DFT results

crystal & symmetry & system & theory & vacancy-induced change in total magnetic moment [μB] \\
\hline
IrYNaO₄ & No. 62 & Vac_O[0] center & DFT-r2SCAN & 0.21 \\
sulvanite-type TaCu₃S₄ & - & Vac_Cu[0] center & DFT-r2SCAN & 0.00 \\
Cr₇NiN₈ & No. 123 & Vac_N[0] center & DFT-r2SCAN & -1.67 \\
Na3SbTe3 & P213 & neutral Te vacancy & r²SCAN+rVV10 & 0.00 \\
PdRh₃ & No. 123 & Vac_Pd[0] center & DFT-r2SCAN & 0.00 \\
TiCd₂O₄ & No. 227 & Vac_O[0] center & DFT-r2SCAN & 0.00 \\
GaCuGeTe₄ & No. 82 & Vac_Te[0] center & r²SCAN+rVV10 & 0.00 \\